DFT results

PBEsol+DMFT gives the (010) facet of Fe$_{2}$AgS$_{3}$ (P2$_{1}$/c) (9.2 Å film) an electronic heat capacity coefficient γ of 30.864 mJ/(mol K²).
r²SCAN predicts that Sr$_{2}$RuGa$_{6}$ (P$\bar{3}$m1) has an energy above hull of 147 meV/atom, a cohesive energy of 3.39 eV/atom, a states at Fermi level of 0.31 per eV per atom, an unenhanced Sommerfeld coefficient of 6.48 mJ/(mol K²) and a density of 6.30 g/cm³.
r²SCAN+rVV10 predicts that Nd$_{5}$Sb$_{3}$ (P6$_{3}$/mcm) (remark: 4f levels left out) has an energy above hull of 0.0 meV/atom, a states at Fermi level of 0.84 per eV per atom, an unenhanced Sommerfeld coefficient of 15.84 mJ/(mol K²), a density of 7.44 g/cm³ and a formation energy with spin-orbit coupling of -1.159 eV/atom.
r²SCAN predicts that Zr$_{5}$NbN$_{6}$ (C2/m) has an energy above hull of 44 meV/atom, a cohesive energy of 7.11 eV/atom, a states at Fermi level of 0.33 per eV per atom, an unenhanced Sommerfeld coefficient of 9.2 mJ/(mol K²) and a density of 7.40 g/cm³.
r²SCAN gives PrScGe (I4/mmm) an energy above hull of 0.0 meV/atom, a states at Fermi level of 0.49 per eV per atom, an unenhanced Sommerfeld coefficient of 3.42 mJ/(mol K²), a density of 5.66 g/cm³ and a net moment without 4f moments of 1 μB per formula unit.
r²SCAN gives ScNiCuGa (F-43m) an energy above hull of 50 meV/atom, a cohesive energy of 4.31 eV/atom, a states at Fermi level of 0.53 per eV per atom, an unenhanced Sommerfeld coefficient of 5.00 mJ/(mol K²) and a density of 7.06 g/cm³.
When ZnO (P63mc) is measured, the standard entropy is 43.9 J/(mol K) (wurtzite). r²SCAN predicts that ZnO has a vibrational entropy (50 K) of 3.4 J/(mol K), a vibrational entropy (100 K) of 12.2 J/(mol K), a vibrational entropy (200 K) of 29.6 J/(mol K), a vibrational entropy (298 K) of 44.0 J/(mol K), a vibrational entropy (600 K) of 74.8 J/(mol K) and a vibrational entropy (1000 K) of 99.4 J/(mol K).
PBEsol+DMFT gives VRh$_{3}$ (R$\bar{3}$m) an electronic heat capacity coefficient γ of 6.408 mJ/(mol K²).